Crystal, Symmetry, Method, Result, experiment
karrooite (MgO5Ti2), No. 63, r2SCAN, heat capacity C_v at 50 K 11.2 J/(mol K); heat capacity C_v at 100 K 46.4 J/(mol K); heat capacity C_v at 200 K 110.4 J/(mol K); heat capacity C_v at 298 K 145.6 J/(mol K); heat capacity C_v at 600 K 182.4 J/(mol K); heat capacity C_v at 1000 K 192.8 J/(mol K), heat capacity = 146.65 J/(mol K) (298 K)
Mn4Co5Ga, P4/mmm, r2SCAN, E_above_hull 60 meV/atom; atomisation energy per atom 4.08 eV atom⁻¹; DOS at the Fermi level 0.63 per eV per atom; bare electronic specific heat coefficient γ 14.9 mJ/(mol K²); mass density 8.37 g/cm³, -
Sc6P2N, P21/c, r2SCAN, E_above_hull 29 meV/atom; atomisation energy per atom 5.22 eV atom⁻¹; DOS at the Fermi level 0.68 per eV per atom; bare electronic specific heat coefficient γ 14.40 mJ/(mol K²); mass density 3.51 g/cm³, -
Co2Ni2Ru, No. 12, PBEsol+DMFT, Sommerfeld coefficient γ 62.25 mJ/(mol K²), -